Calculated properties

Within r2SCAN, orthorhombic PdF₂ in Pbca is found to have a magnetic moment of 0.00 μB per atom.